Task: estimate the GW (G₀W₀@r²SCAN) result for InScGaB2N5 in Cm.
Answer: calculated band gap 2.64 eV

Task: estimate the TASK result for tungsten dioxide in I41/amd.
Answer: calculated band gap 0.00 eV

Q: What does HSE06 give for Cs2AgZnF6 in I4/mmm?
A: The calculated band gap is 1.35 eV.

Task: estimate the GW (G₀W₀@r²SCAN) result for Ag9BS6 in P1.
Answer: calculated band gap 1.15 eV